{"formula": "CsSrPd3Sb3", "sg": "C2/m, no. 12", "xc": "r2SCAN+rVV10", "unit cell volume [Å³]": 841.6, "number of formula units Z": 4, "volume per atom [Å³]": 26.30}
{"formula": "MoSi2-type Ti2Zn", "sg": "I4/mmm, no. 139", "xc": "HISS", "unit cell volume (6 atoms) [Å³]": 95.93}